## SrCa2H6 [Pnma], reaction: release_H2
the RPA on a reaction (on r2SCAN's orbitals) results
energy to give off H2 by the RPA: 1.88 eV per molecule